1. strontium gallium tantalate in I4/m, Ta vacancy (V(Ta)): DD-RSH-CAM (3+/2+) CTL above the VBM 1.64 eV, (3+/2+) CTL below the CBM 5.34 eV, (−/5−) CTL above the VBM 2.81 eV, (−/5−) CTL below the CBM 4.17 eV